r²SCAN+rVV10 predicts that PuLi2Br6 (P-31c) has a magnetisation of 0.18 T.
r²SCAN predicts that CaAu2S4O16 (C2/m) has a computed least direct gap of 2.35 eV and a computed band gap with spin-orbit coupling of 2.37 eV.